First-principles data

rVV10 gives a Bi_Se center (site 3 of 3) in ordered InSe₀.₇₅S₀.₂₅ in No. 186 (1 in 18) a ΔE_sub of 1.92 eV.
r²SCAN+U predicts that ZnCoP₂O₇ in No. 14 (at 300 K) has a 50% thermal conductivity accumulation frequency of 59 cm^-1 and a 90% thermal conductivity accumulation frequency of 169 cm^-1.
r²SCAN predicts that Sr₅Pt₂Sn in No. 140 has a density of states N(E) averaged over approximately EF ± 0.4 eV of 0.552 states/eV per atom.
r²SCAN gives Sc₂IrGa₅ in No. 139 a 3d orbital population per Sc atom (occupied states) of 2.1, a band center ε_3d − EF of occupied Sc states of -2.41 eV, a 5d orbital population per Ir atom (occupied states) of 8.1, a band center ε_5d − EF of occupied Ir states of -2.68 eV, a 4s orbital population per Ga atom (occupied states) of 1.1 and a band center ε_4s − EF of occupied Ga states of -6.68 eV.
r²SCAN+rVV10 predicts that VTeS in No. 12 has a formation enthalpy of -0.80 eV/atom.
r²SCAN+rVV10 predicts that CuScTe2 in P3m1 has a Sc quadrupolar coupling constant CQ (absolute value) of 0.230 MHz and a maximum scandium nuclear quadrupole resonance (NQR) frequency of 0.049 MHz.
r²SCAN gives Ce₂Co₁₅Ga₂ in No. 166 a N(EF) of 0.71 per eV per atom.
r²SCAN+rVV10 predicts that SrMgAsBr in No. 166 has a formation enthalpy of -1.61 eV/atom.
r²SCAN predicts that ordered Hf₀.₂₅Ti₀.₇₅N in No. 65 has a one-dimensional rms displacement of Hf atoms at 298 K of 0.050 angstrom, a one-dimensional rms displacement of Ti atoms at 298 K of 0.063 angstrom and a one-dimensional rms displacement of N atoms at 298 K of 0.059 angstrom.
r²SCAN+rVV10 predicts that NiPS₃ in No. 12 (at 300 K) has a phonon thermal conductivity in the a direction inside one 100 nm grain of 7.9 W m⁻¹ K⁻¹, an intragrain lattice thermal conductivity along b for a grain size of 100 nm of 7.5 W m⁻¹ K⁻¹ and a c-axis lattice thermal conductivity of a single 100 nm grain of 1.6 W m⁻¹ K⁻¹.
HSE06 + SOC predicts that free holes in K₂CaV₂O₇ in No. 2 (remark: The holes are so heavy that they may hop rather than move in bands, which the calculation assumes) has a thermopower at 600 K for a doping level of 1e+18 cm⁻³ of 764 uV/K, a thermopower at 600 K for a doping level of 1e+19 cm⁻³ of 565 uV/K, a thermopower at 600 K for a doping level of 1e+20 cm⁻³ of 366 uV/K and a thermopower at 600 K for a doping level of 1e+21 cm⁻³ of 167 uV/K.
HSE gives ordered Cd₀.₂₅Zn₀.₇₅O in No. 115 a formation enthalpy of -1.38 eV/atom.